Calculated properties

Q: What does a photodiode's simulation (drift-diffusion, with HSE06's gap and AMSET on r²SCAN's bands) give for β-Ca2SiO4 (P21/c)?
A: The efficiency-bandwidth product is 0.00 GHz and the QE at 193 nm is 0.00 %.